Within r²SCAN, AlIr₂La₂ (C2/c, monoclinic) is found to have an interband contribution to ε_2 at 3 eV of 17 and an interband contribution to ε_2 at 5 eV of 8.1. Within r²SCAN, Ni₂Th₃B₂C₃ (I4/mmm, tetragonal) is found to have an interband contribution to ε_2 at 0.5 eV of 43, an interband contribution to ε_2 at 0.75 eV of 16, an interband contribution to ε_2 at 1 eV of 9.6, an interband contribution to ε_2 at 1.25 eV of 9.7, an interband contribution to ε_2 at 1.5 eV of 12 and an interband contribution to ε_2 at 2 eV of 15. Within r²SCAN, Ir₂Sc (P6₃/mmc, hexagonal) is found to have an interband contribution to ε_2 at 3 eV of 18 and an interband contribution to ε_2 at 5 eV of 9.0. Within r²SCAN, Au₅Pd₆As (Immm, orthorhombic) is found to have an interband contribution to ε_2 at 0.5 eV of 57, an interband contribution to ε_2 at 0.75 eV of 55, an interband contribution to ε_2 at 1 eV of 39, an interband contribution to ε_2 at 1.25 eV of 34, an interband contribution to ε_2 at 1.5 eV of 29 and an interband contribution to ε_2 at 2 eV of 17. Within r²SCAN, BiHf₄SbP₂ (P-6m2, hexagonal) is found to have an interband contribution to ε_2 at 0.5 eV of 54, an interband contribution to ε_2 at 0.75 eV of 44, an interband contribution to ε_2 at 1 eV of 33, an interband contribution to ε_2 at 1.25 eV of 27, an interband contribution to ε_2 at 1.5 eV of 24 and an interband contribution to ε_2 at 2 eV of 15. Within r²SCAN, Pt₂BaSb₂ (P4/nmm, tetragonal) is found to have an interband contribution to ε_2 at 3 eV of 8.3 and an interband contribution to ε_2 at 5 eV of 7.9. Zn₄Au₂Cu₅ (C2/m, monoclinic) was studied in r²SCAN, where its interband contribution to ε_2 at 0.5 eV equals 125, its interband contribution to ε_2 at 0.75 eV equals 47, its interband contribution to ε_2 at 1 eV equals 19, its interband contribution to ε_2 at 1.25 eV equals 10, its interband contribution to ε_2 at 1.5 eV equals 6.6 and its interband contribution to ε_2 at 2 eV equals 4.0. SrPdPtAl5 (Imm2) was studied in r²SCAN, where its interband contribution to ε_2 at 0.5 eV equals 45, its interband contribution to ε_2 at 0.75 eV equals 38, its interband contribution to ε_2 at 1 eV equals 36, its interband contribution to ε_2 at 1.25 eV equals 33, its interband contribution to ε_2 at 1.5 eV equals 23 and its interband contribution to ε_2 at 2 eV equals 15.